{"formula": "PtCrTiO6", "sg": "P42nm", "xc": "r2SCAN meta-GGA", "⟨q_Bader⟩(Pt) [e]": 1.76, "⟨q_Bader⟩(Cr) [e]": 2.07, "⟨q_Bader⟩(Ti) [e]": 2.37, "⟨q_Bader⟩(O) [e]": -1.03}
{"formula": "Zr2CoIrSb2", "sg": "Pm", "xc": "r2SCAN meta-GGA", "⟨q_Bader⟩(Zr) [e]": 1.62, "⟨q_Bader⟩(Co) [e]": -0.91, "⟨q_Bader⟩(Ir) [e]": -1.68, "⟨q_Bader⟩(Sb) [e]": -0.32}
{"formula": "CaAuInAl", "sg": "#12", "xc": "r2SCAN meta-GGA", "⟨q_Bader⟩(Ca) [e]": 1.38, "⟨q_Bader⟩(Au) [e]": -2.20, "⟨q_Bader⟩(In) [e]": -0.11, "⟨q_Bader⟩(Al) [e]": 0.93}
{"formula": "CaC2O4·3H2O", "sg": "P-1", "xc": "r2SCAN+rVV10", "⟨q_Bader⟩(Ca) [e]": 1.67, "⟨q_Bader⟩(H) [e]": 0.63, "⟨q_Bader⟩(C) [e]": 1.75, "⟨q_Bader⟩(O) [e]": -1.28}
{"formula": "Hg(HF)2(AsF6)2", "sg": "#2", "xc": "r2SCAN+rVV10", "⟨q_Bader⟩(Hg) [e]": 1.46, "⟨q_Bader⟩(As) [e]": 3.26, "⟨q_Bader⟩(H) [e]": 0.77, "⟨q_Bader⟩(F) [e]": -0.68}
{"formula": "BaAgTaSe4", "sg": "#11", "xc": "r2SCAN+rVV10", "⟨q_Bader⟩(Ag) [e]": 0.33, "⟨q_Bader⟩(Ba) [e]": 1.50, "⟨q_Bader⟩(Ta) [e]": 1.80, "⟨q_Bader⟩(Se) [e]": -0.91}
{"formula": "Ca2V2O7(O2)", "sg": "#15", "xc": "r2SCAN meta-GGA", "⟨q_Bader⟩(Ca) [e]": 1.64, "⟨q_Bader⟩(V) [e]": 2.26, "⟨q_Bader⟩(O) [e]": -0.87}
{"formula": "Pd3Zn2Al2", "sg": "R-3m", "xc": "r2SCAN meta-GGA", "⟨q_Bader⟩(Pd) [e]": -1.46, "⟨q_Bader⟩(Zn) [e]": 0.34, "⟨q_Bader⟩(Al) [e]": 1.84}
{"formula": "BiUTiO6", "sg": "#163", "xc": "r2SCAN+U", "⟨q_Bader⟩(Bi) [e]": 2.07, "⟨q_Bader⟩(U) [e]": 2.82, "⟨q_Bader⟩(Ti) [e]": 2.37, "⟨q_Bader⟩(O) [e]": -1.21}
{"formula": "BaCaPt2Zn2", "sg": "P-3m1", "xc": "r2SCAN meta-GGA", "⟨q_Bader⟩(Ba) [e]": 1.29, "⟨q_Bader⟩(Ca) [e]": 1.40, "⟨q_Bader⟩(Pt) [e]": -1.43, "⟨q_Bader⟩(Zn) [e]": 0.09}
{"formula": "Nb3NiB7", "sg": "#63", "xc": "r2SCAN meta-GGA", "⟨q_Bader⟩(Nb) [e]": 1.45, "⟨q_Bader⟩(Ni) [e]": 0.20, "⟨q_Bader⟩(B) [e]": -0.65}
{"formula": "C34H42Cl2N2", "sg": "#2", "xc": "r2SCAN+rVV10", "⟨q_Bader⟩(C) [e]": 0.05, "⟨q_Bader⟩(H) [e]": 0.02, "⟨q_Bader⟩(N) [e]": -1.08, "⟨q_Bader⟩(Cl) [e]": -0.27}
{"formula": "CuMg5O6", "sg": "#12", "xc": "r2SCAN meta-GGA", "⟨q_Bader⟩(Cu) [e]": 1.13, "⟨q_Bader⟩(Mg) [e]": 1.75, "⟨q_Bader⟩(O) [e]": -1.64}
{"formula": "TiCuAs2", "sg": "#129", "xc": "r2SCAN meta-GGA", "⟨q_Bader⟩(Ti) [e]": 1.46, "⟨q_Bader⟩(Cu) [e]": 0.14, "⟨q_Bader⟩(As) [e]": -0.80}
{"formula": "Ca2MgN", "sg": "R-3m", "xc": "r2SCAN meta-GGA", "⟨q_Bader⟩(Ca) [e]": 1.33, "⟨q_Bader⟩(Mg) [e]": -0.64, "⟨q_Bader⟩(N) [e]": -2.02}
{"formula": "Sr2Pd5In4", "sg": "Fmmm", "xc": "r2SCAN meta-GGA", "⟨q_Bader⟩(Sr) [e]": 1.42, "⟨q_Bader⟩(Pd) [e]": -0.75, "⟨q_Bader⟩(In) [e]": 0.23}